formula, symmetry, case, method, result
HgCd2S3, "I-4m2, tetragonal", temperature: 300, Boltzmann equation in r2SCAN+rVV10, "isotropic average of the lattice thermal conductivity tensor at 300 K (Boltzmann transport, r2SCAN meta-GGA) 1.20 W/mK; lowest directional κL at 300 K (r2SCAN, phonon BTE) 0.65 W/mK; κL,max/κL,min at 300 K (r2SCAN, BTE) 2.26; mean relative phonon linewidth at 300 K (dispersion-corrected r2SCAN) 4.2 %; relative coherence contribution to the lattice thermal conductivity at 300 K (BTE, r2SCAN) 9.00 %"
KIrO2, P63/mmc, temperature: 300, Boltzmann equation in r2SCAN, "isotropic average of the lattice thermal conductivity tensor at 300 K (Boltzmann transport, r2SCAN meta-GGA) 45.86 W/mK; κ_lat along the lowest-conductivity axis (T = 300 K, r²SCAN) 5.78 W/mK; r2SCAN anisotropy ratio (max/min) of the lattice thermal conductivity κL at 300 K 11.4; mode-averaged phonon linewidth normalized by frequency at 300 K with the r2SCAN meta-GGA 0.5 %; relative coherence contribution to the lattice thermal conductivity at 300 K (BTE, r2SCAN) 0.28 %"